Calculated properties

Compound, Space group, System, Theory, Remark, Result
MgIn2S4, Fd-3m, holes, HSE06+SOC, -, Seebeck coefficient at 900 K and a carrier concentration of 1e+18 cm⁻³ 857 uV/K; Seebeck coefficient at 900 K and a carrier concentration of 1e+19 cm⁻³ 659 uV/K; Seebeck coefficient at 900 K and a carrier concentration of 1e+20 cm⁻³ 460 uV/K; Seebeck coefficient at 900 K and a carrier concentration of 1e+21 cm⁻³ 261 uV/K
magnesium zinc selenide (MgZn₂Se₃), No. 9, CB electrons, r2SCAN+SOC, -, Seebeck coefficient at 900 K and a carrier concentration of 1e+18 cm⁻³ -407 uV/K; Seebeck coefficient at 900 K and a carrier concentration of 1e+19 cm⁻³ -217 uV/K; Seebeck coefficient at 900 K and a carrier concentration of 1e+20 cm⁻³ -76 uV/K
barium hafnium titanium oxide (Ba₂HfTiO₆), No. 99, holes in the valence band, HSE06+SOC, -, Seebeck coefficient at 900 K and a carrier concentration of 1e+18 cm⁻³ 775 uV/K; Seebeck coefficient at 900 K and a carrier concentration of 1e+19 cm⁻³ 577 uV/K; Seebeck coefficient at 900 K and a carrier concentration of 1e+20 cm⁻³ 380 uV/K; Seebeck coefficient at 900 K and a carrier concentration of 1e+21 cm⁻³ 194 uV/K
BiSbO₃, No. 58, holes in the valence band, HSE06+SOC, -, Seebeck coefficient at 900 K and a carrier concentration of 1e+18 cm⁻³ 826 uV/K; Seebeck coefficient at 900 K and a carrier concentration of 1e+19 cm⁻³ 627 uV/K; Seebeck coefficient at 900 K and a carrier concentration of 1e+20 cm⁻³ 429 uV/K; Seebeck coefficient at 900 K and a carrier concentration of 1e+21 cm⁻³ 233 uV/K
half-Heusler TiIrSb, -, holes in the valence band, r2SCAN+SOC, "The undoped crystal's own electrons and holes change the coefficient by 10 μV/K or more up to 10¹⁹ per cm³ at 900 K, and the second set's often at heavier doping and lower temperature too. Those values hang on the gap, and on giving electrons and holes the same relaxation time. HSE06 gives these bands a gap of 1.59 eV", Seebeck coefficient at 900 K and a carrier concentration of 1e+18 cm⁻³ 284 uV/K; Seebeck coefficient at 900 K and a carrier concentration of 1e+19 cm⁻³ 534 uV/K; Seebeck coefficient at 900 K and a carrier concentration of 1e+20 cm⁻³ 354 uV/K; Seebeck coefficient at 900 K and a carrier concentration of 1e+21 cm⁻³ 184 uV/K
ZnTiO3, R-3c, electrons, HSE06+SOC, -, Seebeck coefficient at 900 K and a carrier concentration of 1e+18 cm⁻³ -824 uV/K; Seebeck coefficient at 900 K and a carrier concentration of 1e+19 cm⁻³ -625 uV/K; Seebeck coefficient at 900 K and a carrier concentration of 1e+20 cm⁻³ -427 uV/K; Seebeck coefficient at 900 K and a carrier concentration of 1e+21 cm⁻³ -230 uV/K
silver cadmium gallium selenide (AgCd₂GaSe₄), No. 6, CB electrons, r2SCAN+SOC, "The undoped crystal's own electrons and holes change the coefficient by 10 μV/K or more up to 10²⁰ per cm³ at 300 K, up to 10²⁰ at 600 K and up to 10²⁰ at 900 K, and the second set's often at heavier doping and lower temperature too. Those values, of which some even have their sign reversed, hang on the gap, and on giving electrons and holes the same relaxation time. r2SCAN usually makes a gap too narrow. HSE06 gives these bands a gap of 0.02 eV", Seebeck coefficient at 900 K and a carrier concentration of 1e+18 cm⁻³ -14 uV/K; Seebeck coefficient at 900 K and a carrier concentration of 1e+19 cm⁻³ -18 uV/K; Seebeck coefficient at 900 K and a carrier concentration of 1e+20 cm⁻³ -53 uV/K
RbTmS2, R-3m, electrons, r2SCAN+SOC, -, Seebeck coefficient at 900 K and a carrier concentration of 1e+18 cm⁻³ -673 uV/K; Seebeck coefficient at 900 K and a carrier concentration of 1e+19 cm⁻³ -475 uV/K; Seebeck coefficient at 900 K and a carrier concentration of 1e+20 cm⁻³ -280 uV/K; Seebeck coefficient at 900 K and a carrier concentration of 1e+21 cm⁻³ -113 uV/K
niobium ruthenium silicide (Nb₂Ru₃Si₂), No. 160, CB electrons, r2SCAN+SOC, "The undoped crystal's own electrons and holes change the coefficient by 10 μV/K or more up to 10¹⁸ per cm³ at 300 K, up to 10¹⁹ at 600 K and up to 10²⁰ at 900 K, and the second set's often at heavier doping and lower temperature too. Those values hang on the gap, and on giving electrons and holes the same relaxation time. HSE06 gives these bands a gap of 0.65 eV", Seebeck coefficient at 900 K and a carrier concentration of 1e+18 cm⁻³ -88 uV/K; Seebeck coefficient at 900 K and a carrier concentration of 1e+19 cm⁻³ -109 uV/K; Seebeck coefficient at 900 K and a carrier concentration of 1e+20 cm⁻³ -167 uV/K; Seebeck coefficient at 900 K and a carrier concentration of 1e+21 cm⁻³ -63 uV/K
lanthanum ruthenium iodide (La₃RuI₃), No. 11, CB electrons, r2SCAN+SOC, "The undoped crystal's own electrons and holes change the coefficient by 10 μV/K or more up to 10²⁰ per cm³ at 300 K, up to 10²¹ at 600 K and up to 10²¹ at 900 K, and the second set's often at heavier doping and lower temperature too. Those values, of which some even have their sign reversed, hang on the overlap, and on giving electrons and holes the same relaxation time. r2SCAN can close a real gap. HSE06 gives these bands a gap of 0.14 eV", Seebeck coefficient at 900 K and a carrier concentration of 1e+18 cm⁻³ 27 uV/K; Seebeck coefficient at 900 K and a carrier concentration of 1e+19 cm⁻³ 26 uV/K; Seebeck coefficient at 900 K and a carrier concentration of 1e+20 cm⁻³ 18 uV/K; Seebeck coefficient at 900 K and a carrier concentration of 1e+21 cm⁻³ -26 uV/K
copper diphosphide (CuP₂), No. 14, holes in the valence band, HSE06+SOC, -, Seebeck coefficient at 900 K and a carrier concentration of 1e+18 cm⁻³ 724 uV/K; Seebeck coefficient at 900 K and a carrier concentration of 1e+19 cm⁻³ 527 uV/K; Seebeck coefficient at 900 K and a carrier concentration of 1e+20 cm⁻³ 330 uV/K; Seebeck coefficient at 900 K and a carrier concentration of 1e+21 cm⁻³ 142 uV/K
antimony selenide (Sb₂Se₃), No. 167, CB electrons, HSE06+SOC, -, Seebeck coefficient at 900 K and a carrier concentration of 1e+18 cm⁻³ -28 uV/K; Seebeck coefficient at 900 K and a carrier concentration of 1e+19 cm⁻³ -151 uV/K; Seebeck coefficient at 900 K and a carrier concentration of 1e+20 cm⁻³ -268 uV/K; Seebeck coefficient at 900 K and a carrier concentration of 1e+21 cm⁻³ -108 uV/K
tin tungsten oxide (SnW₂O₈), No. 13, CB electrons, r2SCAN+SOC, -, Seebeck coefficient at 900 K and a carrier concentration of 1e+18 cm⁻³ -658 uV/K; Seebeck coefficient at 900 K and a carrier concentration of 1e+19 cm⁻³ -460 uV/K; Seebeck coefficient at 900 K and a carrier concentration of 1e+20 cm⁻³ -269 uV/K; Seebeck coefficient at 900 K and a carrier concentration of 1e+21 cm⁻³ -108 uV/K
gold gallium oxide (AuGaO₂), No. 166, holes in the valence band, r2SCAN+SOC, "The undoped crystal's own electrons and holes change the coefficient by 10 μV/K or more up to 10¹⁸ per cm³ at 300 K, up to 10²⁰ at 600 K and up to 10²⁰ at 900 K, and the second set's often at heavier doping and lower temperature too. Those values hang on the gap, and on giving electrons and holes the same relaxation time. r2SCAN usually makes a gap too narrow. HSE06 gives these bands a gap of 0.94 eV", Seebeck coefficient at 900 K and a carrier concentration of 1e+18 cm⁻³ 49 uV/K; Seebeck coefficient at 900 K and a carrier concentration of 1e+19 cm⁻³ 78 uV/K; Seebeck coefficient at 900 K and a carrier concentration of 1e+20 cm⁻³ 247 uV/K; Seebeck coefficient at 900 K and a carrier concentration of 1e+21 cm⁻³ 181 uV/K
LaY3(BO3)4, R32, electrons, r2SCAN+SOC, "The electrons are so heavy that they may hop rather than move in bands, which the calculation assumes", Seebeck coefficient at 900 K and a carrier concentration of 1e+18 cm⁻³ -844 uV/K; Seebeck coefficient at 900 K and a carrier concentration of 1e+19 cm⁻³ -646 uV/K; Seebeck coefficient at 900 K and a carrier concentration of 1e+20 cm⁻³ -447 uV/K; Seebeck coefficient at 900 K and a carrier concentration of 1e+21 cm⁻³ -248 uV/K
strontium calcium hafnium oxide (Sr₃CaHf₄O₁₂), No. 6, holes in the valence band, HSE06+SOC, -, Seebeck coefficient at 900 K and a carrier concentration of 1e+18 cm⁻³ 883 uV/K; Seebeck coefficient at 900 K and a carrier concentration of 1e+19 cm⁻³ 685 uV/K; Seebeck coefficient at 900 K and a carrier concentration of 1e+20 cm⁻³ 487 uV/K; Seebeck coefficient at 900 K and a carrier concentration of 1e+21 cm⁻³ 291 uV/K
γ-lead tetragermanate, -, CB electrons, HSE06+SOC, -, Seebeck coefficient at 900 K and a carrier concentration of 1e+18 cm⁻³ -756 uV/K; Seebeck coefficient at 900 K and a carrier concentration of 1e+19 cm⁻³ -558 uV/K; Seebeck coefficient at 900 K and a carrier concentration of 1e+20 cm⁻³ -359 uV/K; Seebeck coefficient at 900 K and a carrier concentration of 1e+21 cm⁻³ -161 uV/K
ammoniated mercury (Hg(NH₂)Cl), No. 51, CB electrons, r2SCAN+SOC, -, Seebeck coefficient at 900 K and a carrier concentration of 1e+18 cm⁻³ -569 uV/K; Seebeck coefficient at 900 K and a carrier concentration of 1e+19 cm⁻³ -371 uV/K; Seebeck coefficient at 900 K and a carrier concentration of 1e+20 cm⁻³ -184 uV/K
gallium sulfide (GaS₂), No. 2, CB electrons, HSE06+SOC, -, Seebeck coefficient at 900 K and a carrier concentration of 1e+18 cm⁻³ -656 uV/K; Seebeck coefficient at 900 K and a carrier concentration of 1e+19 cm⁻³ -459 uV/K; Seebeck coefficient at 900 K and a carrier concentration of 1e+20 cm⁻³ -269 uV/K; Seebeck coefficient at 900 K and a carrier concentration of 1e+21 cm⁻³ -100 uV/K
BaSrTiS4, P21/m, electrons, r2SCAN+SOC, -, Seebeck coefficient at 900 K and a carrier concentration of 1e+18 cm⁻³ -721 uV/K; Seebeck coefficient at 900 K and a carrier concentration of 1e+19 cm⁻³ -523 uV/K; Seebeck coefficient at 900 K and a carrier concentration of 1e+20 cm⁻³ -325 uV/K; Seebeck coefficient at 900 K and a carrier concentration of 1e+21 cm⁻³ -140 uV/K
wurtzite BeTe, P63mc, holes, r2SCAN+SOC, -, Seebeck coefficient at 900 K and a carrier concentration of 1e+18 cm⁻³ 573 uV/K; Seebeck coefficient at 900 K and a carrier concentration of 1e+19 cm⁻³ 378 uV/K; Seebeck coefficient at 900 K and a carrier concentration of 1e+20 cm⁻³ 201 uV/K; Seebeck coefficient at 900 K and a carrier concentration of 1e+21 cm⁻³ 70 uV/K
ScNbCo2Bi2, Pmn21, holes, r2SCAN+SOC, "The undoped crystal's own electrons and holes change the coefficient by 10 μV/K or more up to 10¹⁹ per cm³ at 900 K, and the second set's often at heavier doping and lower temperature too. Those values hang on the gap, and on giving electrons and holes the same relaxation time. HSE06 gives these bands a gap of 1.01 eV", Seebeck coefficient at 900 K and a carrier concentration of 1e+18 cm⁻³ 49 uV/K; Seebeck coefficient at 900 K and a carrier concentration of 1e+19 cm⁻³ 444 uV/K; Seebeck coefficient at 900 K and a carrier concentration of 1e+20 cm⁻³ 347 uV/K; Seebeck coefficient at 900 K and a carrier concentration of 1e+21 cm⁻³ 185 uV/K
Sr₆TeSe₃S₂, No. 12, CB electrons, r2SCAN+SOC, -, Seebeck coefficient at 900 K and a carrier concentration of 1e+18 cm⁻³ -634 uV/K; Seebeck coefficient at 900 K and a carrier concentration of 1e+19 cm⁻³ -436 uV/K; Seebeck coefficient at 900 K and a carrier concentration of 1e+20 cm⁻³ -242 uV/K; Seebeck coefficient at 900 K and a carrier concentration of 1e+21 cm⁻³ -81 uV/K
silver magnesium tin sulfide (Ag₂MgSnS₄), No. 111, holes in the valence band, r2SCAN+SOC, "The undoped crystal's own electrons and holes change the coefficient by 10 μV/K or more up to 10¹⁹ per cm³ at 900 K, and the second set's often at heavier doping and lower temperature too. Those values hang on the gap, and on giving electrons and holes the same relaxation time. r2SCAN usually makes a gap too narrow. HSE06 gives these bands a gap of 1.58 eV", Seebeck coefficient at 900 K and a carrier concentration of 1e+18 cm⁻³ 243 uV/K; Seebeck coefficient at 900 K and a carrier concentration of 1e+19 cm⁻³ 579 uV/K; Seebeck coefficient at 900 K and a carrier concentration of 1e+20 cm⁻³ 392 uV/K; Seebeck coefficient at 900 K and a carrier concentration of 1e+21 cm⁻³ 205 uV/K
AgPS₃, No. 12, CB electrons, r2SCAN+SOC, -, Seebeck coefficient at 900 K and a carrier concentration of 1e+18 cm⁻³ -700 uV/K; Seebeck coefficient at 900 K and a carrier concentration of 1e+19 cm⁻³ -503 uV/K; Seebeck coefficient at 900 K and a carrier concentration of 1e+20 cm⁻³ -307 uV/K; Seebeck coefficient at 900 K and a carrier concentration of 1e+21 cm⁻³ -134 uV/K
Hf₂(CN₂)N₂, No. 164, CB electrons, HSE06+SOC, -, Seebeck coefficient at 900 K and a carrier concentration of 1e+18 cm⁻³ -698 uV/K; Seebeck coefficient at 900 K and a carrier concentration of 1e+19 cm⁻³ -500 uV/K; Seebeck coefficient at 900 K and a carrier concentration of 1e+20 cm⁻³ -302 uV/K; Seebeck coefficient at 900 K and a carrier concentration of 1e+21 cm⁻³ -114 uV/K
calcium gold arsenide (CaAuAs), No. 194, holes in the valence band, r2SCAN+SOC, "The undoped crystal's own electrons and holes change the coefficient by 10 μV/K or more up to 10²⁰ per cm³ at 300 K, up to 10²⁰ at 600 K and up to 10²⁰ at 900 K, and the second set's often at heavier doping and lower temperature too. Those values hang on the overlap, and on giving electrons and holes the same relaxation time. r2SCAN can close a real gap", Seebeck coefficient at 900 K and a carrier concentration of 1e+18 cm⁻³ 6 uV/K; Seebeck coefficient at 900 K and a carrier concentration of 1e+19 cm⁻³ 8 uV/K; Seebeck coefficient at 900 K and a carrier concentration of 1e+20 cm⁻³ 24 uV/K; Seebeck coefficient at 900 K and a carrier concentration of 1e+21 cm⁻³ 44 uV/K
InGeO3, C2/c, electrons, r2SCAN+SOC, -, Seebeck coefficient at 900 K and a carrier concentration of 1e+18 cm⁻³ -756 uV/K; Seebeck coefficient at 900 K and a carrier concentration of 1e+19 cm⁻³ -557 uV/K; Seebeck coefficient at 900 K and a carrier concentration of 1e+20 cm⁻³ -359 uV/K; Seebeck coefficient at 900 K and a carrier concentration of 1e+21 cm⁻³ -164 uV/K
strontium magnesium nickel hydride (SrMgNiH₄), No. 198, holes in the valence band, HSE06+SOC, -, Seebeck coefficient at 900 K and a carrier concentration of 1e+18 cm⁻³ 811 uV/K; Seebeck coefficient at 900 K and a carrier concentration of 1e+19 cm⁻³ 613 uV/K; Seebeck coefficient at 900 K and a carrier concentration of 1e+20 cm⁻³ 414 uV/K; Seebeck coefficient at 900 K and a carrier concentration of 1e+21 cm⁻³ 217 uV/K
cesium lead carbonate fluoride (CsPb(CO₃)F), No. 187, CB electrons, HSE06+SOC, -, Seebeck coefficient at 900 K and a carrier concentration of 1e+18 cm⁻³ -682 uV/K; Seebeck coefficient at 900 K and a carrier concentration of 1e+19 cm⁻³ -484 uV/K; Seebeck coefficient at 900 K and a carrier concentration of 1e+20 cm⁻³ -290 uV/K; Seebeck coefficient at 900 K and a carrier concentration of 1e+21 cm⁻³ -129 uV/K
MoAlB MAB phase, -, holes in the valence band, HSE06+SOC, -, Seebeck coefficient at 900 K and a carrier concentration of 1e+18 cm⁻³ -18 uV/K; Seebeck coefficient at 900 K and a carrier concentration of 1e+19 cm⁻³ -18 uV/K; Seebeck coefficient at 900 K and a carrier concentration of 1e+20 cm⁻³ -17 uV/K; Seebeck coefficient at 900 K and a carrier concentration of 1e+21 cm⁻³ -10 uV/K
barium strontium tantalum oxide (Ba₃SrTa₂O₉), No. 164, CB electrons, HSE06+SOC, -, Seebeck coefficient at 900 K and a carrier concentration of 1e+18 cm⁻³ -745 uV/K; Seebeck coefficient at 900 K and a carrier concentration of 1e+19 cm⁻³ -547 uV/K; Seebeck coefficient at 900 K and a carrier concentration of 1e+20 cm⁻³ -351 uV/K; Seebeck coefficient at 900 K and a carrier concentration of 1e+21 cm⁻³ -166 uV/K